CaV2O4 in Fd-3m, #227
functional: r2SCAN meta-GGA
unit cell volume: 666.6 Å³
number of atoms in the cell: 56

NiCu3 in Pmmm, #47
functional: r2SCAN meta-GGA
volume of the conventional unit cell: 44.51 Å³
number of formula units Z: 1
volume per atom: 11.13 Å³

Gd2YbSnC in P4/mmm
functional: r2SCAN meta-GGA
conventional cell volume: 119.1 Å³
number of atoms in the cell: 5

Tl4PbI6 in Pbam
functional: MACE-MPA-0 (machine-learned potential)
conventional cell volume: 944.9 Å³
number of formula units Z: 2